BaCaZn₂ in #160 / DFT-PBEsol / unit-cell volume (hexagonal axes): 383.3 Å³ / number of formula units Z: 3
TaWMn4AlSn in R3m / DFT-r2SCAN / unit-cell volume (hexagonal axes): 367.2 Å³ / number of formula units Z: 3 / volume per atom: 15.30 Å³
TiNb14Al in P4/mmm / DFT-r2SCAN / unit-cell volume (16 atoms): 285.6 Å³
Au₂AgSn in #187 / DFT-PBEsol / unit-cell volume: 84.57 Å³ / number of atoms in the cell: 4
ordered SnSe₀.₅Te₀.₅ in #166 / DFT-PBEsol / unit-cell volume (hexagonal axes): 343.0 Å³ / number of atoms in the cell: 12
PrCuGeH in #164 / DFT-r2SCAN / unit-cell volume: 130.4 Å³ / number of formula units Z: 2
Hg₂Be₃S₄Se in #119 / DFT-PBEsol / unit-cell volume: 373.4 Å³ / number of atoms in the cell: 20
Rb2CO2(C2O4) in P2/m / DFT-r2SCAN / unit-cell volume: 181.1 Å³ / number of atoms in the cell: 11